Simulation summary

Within PET-MAD-S 1.6 (machine-learned potential), a sulfur dopant on a tellurium site (S_Te) (site 1 of 2) in Sn2SrTe3 in C2/m (1 in 15) is found to have a substitutional energy of -0.4 eV.
Within r2SCAN+rVV10, a tantalum dopant on a molybdenum site (Ta_Mo) (site 1 of 2) in ordered NbW0.25Mo0.75 in P4/mmm (1 in 12) is found to have a substitutional energy of 0.3 eV.
Within r²SCAN, a bismuth dopant on a lead site (Bi_Pb) (6-fold site) in ordered PbS0.5Te0.5 in Pmc2_1 (1 in 16) is found to have a substitutional energy of 1.2 eV.
A tin dopant on a scandium site (Sn_Sc) in rock-salt scandium monosulfide (1 in 16) was studied in GGA-PBEsol, where its substitutional energy equals 4.4 eV.
An arsenic dopant on an aluminum site (As_Al) (site 2 of 3) in Al5W in P6_322 (1 in 40) was studied in HSE06 (remark: doubtful), where its substitutional energy equals 0.9 eV.
Within r²SCAN, Si substituting for In in MgZr4InC2 in P-6m2 (1 in 4) is found to have a substitutional energy of 0.3 eV.
A gallium dopant on an aluminum site (Ga_Al) (site 2 of 3) in Al3InP3As in P1 (1 in 12) was studied in LDA (remark: doubtful: it includes the strain energy of another functional's geometry), where its substitutional energy equals 0.4 eV.
Within rev-vdW-DF2, a titanium dopant on a hafnium site (Ti_Hf) (15-fold site) in Sn2AlHf5 in C2/c (1 in 20) (remark: doubtful: it includes the strain energy of another functional's geometry) is found to have a substitutional energy of 0.3 eV.
A gold dopant on a tin site (Au_Sn) in SnPbS2 in P-1 (1 in 8) was studied in HSE06 (remark: doubtful: it includes the strain energy of another functional's geometry), where its substitutional energy equals 0.9 eV.
A zinc dopant on an indium site (Zn_In) in InCuMg2Se4 in Cm (1 in 6) was studied in MACE-MPA-0 (machine-learned potential), where its substitutional energy equals -0.1 eV.
Within HSE06, a chlorine dopant on a sulfur site (Cl_S) (site 6 of 7) in MoW3S7Se in Pm (1 in 28) (remark: doubtful: it includes the strain energy of another functional's geometry) is found to have a substitutional energy of 2.0 eV.
Nb substituting for Ti in Ti3Si in Pm-3n (1 in 24) was studied in MS-PBEl (remark: doubtful: it includes the strain energy of another functional's geometry), where its substitutional energy equals 0.0 eV.
A zinc dopant on a palladium site (Zn_Pd) in SnNi2Pd in P4/mmm (1 in 8) was studied in PET-OMAD-S (machine-learned potential), where its substitutional energy equals 0.4 eV.
Within GGA-PBEsol, a gallium dopant on a tin site (Ga_Sn) (next to 8 In and 4 Sn) in Sn5In4 in I4/mmm (1 in 15) (remark: doubtful) is found to have a substitutional energy of 0.2 eV.
Within rVV10, a niobium dopant on a sulfur site (Nb_S) in sulfur trioxide (SO3) in P2_1/c (1 in 8) is found to have a substitutional energy of -3.5 eV.
Within HSE06, a lead dopant on a bismuth site (Pb_Bi) in BiAuPdPt in F-43m (1 in 8) is found to have a substitutional energy of -0.2 eV.
A phosphorus dopant on a selenium site (P_Se) (next to 1 Hf and 2 Ta) in TaHf2TiSe8 in C2/m (1 in 24) was studied in rVV10, where its substitutional energy equals 0.8 eV.
Within r2SCAN+SOC, Zr substituting for Ti (site 2 of 4) in Ti7CuAl6 in P2/m (1 in 14) (remark: doubtful: it includes the strain energy of another functional's geometry) is found to have a substitutional energy of 0.1 eV.
Within r²SCAN, Se substituting for Te (next to 3 Ag and 1 Te) in Ag2Te2S in P-1 (1 in 12) is found to have a substitutional energy of 0.0 eV.
Within SevenNet-0 (machine-learned potential), Si substituting for P in KAu2PSe4 in I222 (1 in 4) (remark: doubtful: it relaxed to a cell whose proportions differ from the given one's by over 8%) is found to have a substitutional energy of -1.1 eV.
Within LDA, an indium dopant on a mercury site (In_Hg) (site 4 of 4) in Zn3Hg4Te7 in Cm (1 in 12) (remark: doubtful: it includes the strain energy of another functional's geometry) is found to have a substitutional energy of 0.2 eV.
A tellurium dopant on a chlorine site (Te_Cl) in cesium silver indium chloride (Cs2AgInCl6) in I4/mmm (1 in 18) was studied in r²SCAN, where its substitutional energy equals 3.3 eV.
Beryllium at a substitutional site (Be_Al) in aluminum (Al) in I4/mmm (1 in 36) was studied in LAK (remark: doubtful: it includes the strain energy of another functional's geometry), where its substitutional energy equals 0.7 eV.
An aluminum dopant on a germanium site (Al_Ge) (site 7 of 7) in ordered Ge0.875Si0.125 in Pm (1 in 28) was studied in PBEsol+D3(BJ) (remark: doubtful: it includes the strain energy of another functional's geometry), where its substitutional energy equals 0.5 eV.